Simulation summary

When BaIn$_{4}$ (I4/mmm) is calculated with DFT (r2SCAN), the ħω_ph at 50% of cumulative ρ(77 K) is 5.2 meV.
We ran DFT (r2SCAN) on AuCu3-type ScGa$_{3}$ and found that its ħω_ph at 50% of cumulative ρ(77 K) is 15 meV.
We ran DFT (r2SCAN) on Hf$_{2}$NbTe$_{2}$ (I4/mmm) and found that its ħω_ph at 50% of cumulative ρ(77 K) is 13 meV.
When PdAu2Zn2 (R-3m) is calculated with PBEsol + SOC, the ħω_ph at 50% of cumulative ρ(77 K) is 5.2 meV.
When LaTe$_{2}$ (Pma2) is calculated with PBEsol + SOC, the ħω_ph at 50% of cumulative ρ(77 K) is 6.5 meV.
We ran DFT (r2SCAN) on TaRh$_{2}$Zn (I4/mmm) and found that its ħω_ph at 50% of cumulative ρ(77 K) is 11 meV.
When B20 PtGa is calculated with PBEsol + SOC, the ħω_ph at 50% of cumulative ρ(77 K) is 9.7 meV.
We ran PBEsol + SOC on ordered W$_{0.75}$Mo$_{0.25}$ (I4/mmm) and found that its ħω_ph at 50% of cumulative ρ(77 K) is 20 meV.
When Nb5Cu4Si4 (I4/m) is calculated with DFT (r2SCAN), the ħω_ph at 50% of cumulative ρ(77 K) is 20 meV.
When Ir2HfAl (I4/mmm) is calculated with PBEsol + SOC, the ħω_ph at 50% of cumulative ρ(77 K) is 8.1 meV.
When Li$_{2}$AgPb (F-43m) is calculated with DFT (r2SCAN), the ħω_ph at 50% of cumulative ρ(77 K) is 5.5 meV.
We ran DFT (r2SCAN) on TbPdTl (P-62m) and found that its ħω_ph at 50% of cumulative ρ(77 K) is 8.8 meV.
When SrIrGe$_{3}$ (I4mm) is calculated with DFT (r2SCAN), the ħω_ph at 50% of cumulative ρ(77 K) is 13 meV.
We ran PBEsol + SOC on Ca$_{2}$PtGe$_{3}$ (P6/mmm) and found that its ħω_ph at 50% of cumulative ρ(77 K) is 9.0 meV.
We ran DFT (r2SCAN) on Ti$_{2}$Rh$_{6}$B (Fm-3m) and found that its ħω_ph at 50% of cumulative ρ(77 K) is 18 meV.
When YCuSb$_{2}$ (P4/nmm) is calculated with DFT (r2SCAN), the ħω_ph at 50% of cumulative ρ(77 K) is 12 meV.
We ran DFT (r2SCAN) on Y$_{3}$In$_{5}$ (Cmcm) and found that its ħω_ph at 50% of cumulative ρ(77 K) is 9.6 meV.